rhombohedral LaPd4Cu2Al in R-3m | r2SCAN | resistivity times mean free path along worst axis 14.9 ×10⁻¹⁶ Ω m²
rhombohedral GdThAs2 in R-3m | r2SCAN+rVV10 | resistivity times mean free path along worst axis 20.4 ×10⁻¹⁶ Ω m²
monoclinic La8Zn2Al in C2/m | r2SCAN | resistivity times mean free path along worst axis 28.2 ×10⁻¹⁶ Ω m²
orthorhombic Sc2Cu2Si3 in Cmcm | r2SCAN | resistivity times mean free path along worst axis 52.8 ×10⁻¹⁶ Ω m²
tetragonal Y5Ni2Pt in I4/mcm | r2SCAN | resistivity times mean free path along worst axis 33.0 ×10⁻¹⁶ Ω m² | spin polarisation of current -16 %
Sr2Ag2Zn3 in C2/m | r2SCAN | resistivity times mean free path along worst axis 33.0 ×10⁻¹⁶ Ω m²
Ca8Bi3Sb3 in C2 | r2SCAN+rVV10 | resistivity times mean free path along worst axis 45.4 ×10⁻¹⁶ Ω m²
Pt5Ge in C2/m | r2SCAN | resistivity times mean free path along worst axis 17.5 ×10⁻¹⁶ Ω m²
Ca2Cu9Zn3 in C222 | r2SCAN | resistivity times mean free path along worst axis 12.7 ×10⁻¹⁶ Ω m²
tetragonal Sr2AgZn4Al3 in P-4m2 | r2SCAN | resistivity times mean free path along worst axis 19.4 ×10⁻¹⁶ Ω m²
orthorhombic VWNiIr in Pmmm | r2SCAN | resistivity times mean free path along worst axis 9.92 ×10⁻¹⁶ Ω m²
Mg8RhGa2 in C2/m | r2SCAN | resistivity times mean free path along worst axis 18.3 ×10⁻¹⁶ Ω m²
orthorhombic Rh3CuB2 in Ibam | r2SCAN | resistivity times mean free path along worst axis 13.7 ×10⁻¹⁶ Ω m²
orthorhombic Sc3Au in Pnma | r2SCAN | resistivity times mean free path along worst axis 121 ×10⁻¹⁶ Ω m²
CuPS3 in R-3 | r2SCAN+rVV10 | resistivity times mean free path along worst axis 206 ×10⁻¹⁶ Ω m² | spin polarisation of current -58 %
orthorhombic Y2Ni2Cu in Immm | r2SCAN | resistivity times mean free path along worst axis 24.7 ×10⁻¹⁶ Ω m²
orthorhombic LaRhBi3 in Pbcm | r2SCAN+rVV10 | resistivity times mean free path along worst axis 92.5 ×10⁻¹⁶ Ω m²
CuSiP2 in I-42d | r2SCAN | resistivity times mean free path along worst axis 15.6 ×10⁻¹⁶ Ω m²
orthorhombic Sr6Ag5In in Immm | r2SCAN | resistivity times mean free path along worst axis 22.3 ×10⁻¹⁶ Ω m²
tetragonal BaCa2MgRh in P4/mmm | r2SCAN | resistivity times mean free path along worst axis 27.1 ×10⁻¹⁶ Ω m² | spin polarisation of current 2 %
tetragonal SrZnSb2 in I4/mmm | r2SCAN+rVV10 | resistivity times mean free path along worst axis 343 ×10⁻¹⁶ Ω m²
monoclinic MnAl2 in C2/c | r2SCAN | resistivity times mean free path along worst axis 34.0 ×10⁻¹⁶ Ω m²
monoclinic K3Ca2PdO6 in C2/m | r2SCAN | resistivity times mean free path along worst axis 72.7 ×10⁻¹⁶ Ω m² | spin polarisation of current -100 %
Pd4Cu3Ga2 in P-3m1 | r2SCAN | resistivity times mean free path along worst axis 31.4 ×10⁻¹⁶ Ω m²